First-principles data

cobaltous sulfide (CoS) (space group F-43m), temperature: 300 by Boltzmann equation in the hybrid HSE06 → mean frequency-normalised phonon linewidth at room temperature from HSE06 Boltzmann transport 0.90 %, relative coherence contribution to the lattice thermal conductivity at room temperature (BTE, HSE06) 1.00 %